Computed values

Calculations on Na3LiWO5 [P-1] with DFT-r2SCAN yield a unit-cell volume of 226.4 Å³, a number of formula units Z of 2 and a volume per atom of 11.32 Å³. With DFT-r2SCAN, we obtain for Pb₂TlBa [P4/mmm] a cell volume of 133.2 Å³ and a number of atoms in the cell of 4. With DFT-r2SCAN, we obtain for metaboric acid [C2] a volume of the unit cell of 111.0 Å³ and a number of formula units Z of 4. Calculations on SnTlAlHgBr₄ [Cm] with SG4 yield a unit cell volume (16 atoms) of 483.2 Å³ and a volume per atom of 30.20 Å³. Calculations on BiCsO₃ [Pm3̄m] with DFT (LDA) yield a volume of the unit cell of 81.41 Å³ and a number of formula units Z of 1. With rVV10, we obtain for fcc gold a volume of the unit cell (4 atoms) of 73.67 Å³. Calculations on barium divanadate [P1̄] with DFT-r2SCAN yield a volume of the unit cell (44 atoms) of 721.2 Å³ and a volume per atom of 16.39 Å³. Calculations on Cu₃InO₂ [R3̄m] with MACE-MPA-0 (machine-learned potential) yield a unit cell volume (hexagonal axes) of 287.7 Å³, a number of formula units Z of 3 and a volume per atom of 15.98 Å³. With DFT (LDA), we obtain for ReSTe [P63mc] a cell volume of 118.1 Å³, a number of formula units Z of 2 and a volume per atom of 19.69 Å³. Calculations on AlAuPdMg₂ [C2/c] with EAM (force field) (remark: doubtful: it relaxed to a cell whose proportions differ from the given one's by over 8%) yield a cell volume V of 395.5 Å³, a number of formula units Z of 4 and a volume per atom of 19.77 Å³. Calculations on Sn3Cd3Se5Te [P4mm] with DFT-PBEsol yield a unit cell volume (12 atoms) of 302.7 Å³. Calculations on AlZrC₂ [P4/mmm] with PET-OMat-S (machine-learned potential) yield a volume of the unit cell (4 atoms) of 46.94 Å³ and a volume per atom of 11.74 Å³. With DFT-HSE06, we obtain for Sr5Nb4O15 [P-3m1] a unit-cell volume of 318.2 Å³, a number of atoms in the cell of 24 and a volume per atom of 13.26 Å³. With DFT-PBE, we obtain for AuBO₂ [R3̄m] a unit cell volume (hexagonal axes, 12 atoms) of 115.8 Å³. With DFT-r2SCAN, we obtain for Y₄P₃S [I4/mmm] a unit cell volume (Z = 2) of 359.0 Å³ and a volume per atom of 22.44 Å³. Calculations on CuLiRb₂O₂ [I4/mmm] with DFT-r2SCAN yield a unit cell volume (12 atoms) of 248.2 Å³ and a volume per atom of 20.68 Å³. With SevenNet-0 (machine-learned potential), we obtain for CoLiN [Pmn2₁] a unit-cell volume (6 atoms) of 57.34 Å³. Calculations on PtPd₂MnO₆ [Cmmm] with DFT-r2SCAN yield a volume of the unit cell (Z = 2) of 224.7 Å³ and a volume per atom of 11.23 Å³. Calculations on GeSnTeSe [Cm] with DFT-PBEsol yield a unit-cell volume (16 atoms) of 422.1 Å³. With r2SCAN+rVV10, we obtain for RbCdI₃·H₂O [Cc] a volume of the unit cell (32 atoms) of 940.5 Å³ and a volume per atom of 29.39 Å³. With DFT-PBEsol, we obtain for Hg₂PdK₂Cl₈ [C2/m] a unit-cell volume (26 atoms) of 686.7 Å³ and a volume per atom of 26.41 Å³. Calculations on In₂B₂Al₃As₇ [R3m] with DFT (LDA) yield a cell volume (hexagonal axes) of 888.6 Å³ and a number of atoms in the cell of 42. With EAM (force field), we obtain for AlPt₆Ta [P4/mmm] a cell volume V of 123.3 Å³ and a number of atoms in the cell of 8. Calculations on In₂AgAu₃ [P3m1] with DFT-PBEsol yield a volume of the unit cell (Z = 1) of 114.1 Å³. Calculations on TlGe₂VBr₈ [P3̄] with r2SCAN+U+rVV10 yield a cell volume of 352.6 Å³ and a number of formula units Z of 1. Calculations on nickel orthovanadate [Cmce] with DFT-r2SCAN yield a unit cell volume of 547.6 Å³, a number of formula units Z of 4 and a volume per atom of 10.53 Å³. Calculations on Ti₂VZrSi₄ [Pmmm] with PET-OMat-S (machine-learned potential) yield a conventional cell volume of 121.2 Å³ and a number of formula units Z of 1. With DFT-r2SCAN, we obtain for L12 Pt₃Ge a volume of the unit cell (4 atoms) of 60.84 Å³. With rVV10, we obtain for zirconium(IV) selenide [R3̄m] a unit cell volume (hexagonal axes, Z = 6) of 475.2 Å³. Calculations on SbBrCl₄ [Pmmn] with r2SCAN+D4 yield a cell volume of 388.8 Å³ and a number of formula units Z of 2. With PET-MAD-S 1.6 (machine-learned potential), we obtain for Rb2HfBr6 [Fm-3m] a unit cell volume (36 atoms) of 1226 Å³ and a volume per atom of 34.07 Å³. With MACE-MPA-0 (machine-learned potential), we obtain for Al₃Ni₂CoPt₂ [R3m] a unit cell volume (hexagonal axes) of 315.6 Å³ and a number of atoms in the cell of 24.